Simulation summary

C6H3Cl3 in C2/c
functional: HSE06+D3
smallest first-neighbour distance of hydrogen: 1.081 Å
largest H–ligand distance in the first coordination shell: 1.082 Å